Compound	Symmetry	System	Theory	Result	measured
Pb2Sb2Te5	P-3m1, No. 164	-	r²SCAN+rVV10	dNN(Sb–Te) 3.01 Å; dNN(Pb–Te) 3.21 Å	-
LaYbS3	Pnma	at 300 K	r2SCAN	phonon frequency below which 50% of the heat is carried 41 cm⁻¹; phonon frequency below which 90% of the heat is carried 111 cm⁻¹	-
Na3BiAsO7B	P2_1/m, No. 11	-	r2SCAN	dNN(B–O) 1.33 Å; dNN(As–O) 1.67 Å; dNN(Bi–O) 2.19 Å; dNN(Na–O) 2.29 Å	-
CO2	R-3c, No. 167	-	HSE06	calculated direct band gap 8.61 eV; calculated SOC-corrected band gap 8.50 eV	-
In3Cu2Y3	P-62m, No. 189	-	r2SCAN	wavelength of the reflectance dip 430 nm; reflectance at the local minimum of the reflection spectrum 44 %	-
InGa3Sb4	P-43m	-	r²SCAN+rVV10	K0 53 GPa	-
Al2BiLaO6	Imm2, No. 44	-	r2SCAN	effective hole mass parallel to b 1.4 m_0; c-axis hole mass mh,c 1.9 m_0; mh* (∥ a) 1.9 m_0	-
Ba2CuO2Cl	R-3m	at 300 K	r2SCAN	κL ∥ a (within one 100 nm grain) 3.0 W m-1 K-1; b-axis lattice thermal conductivity of a single 100 nm grain 3.0 W m-1 K-1; intragranular κ_lat along the c axis (grain size 100 nm) 2.1 W m-1 K-1	-
NaTl	Cmcm	-	r2SCAN	DOS at EF with SOC 0.43 per eV per atom	-
NiGaAl	F-43m	(111) surface, no spin	PBEsol	specific surface energy 1.43 J m⁻²	-
ordered Ba2.5Ca0.5Au2	C2/m, No. 12	-	r2SCAN	elastic constant C11 39.2 GPa; elastic constant C12 10.8 GPa; elastic constant C13 12.5 GPa; elastic constant C22 33.5 GPa; elastic constant C23 16.1 GPa; elastic constant C33 25.8 GPa	-
beta-FeB	Pnma, No. 62	-	r²SCAN0	magnetic moment 1.50 μB/atom	saturation moment per atom 0.56 μB (extrapolated to 0 K)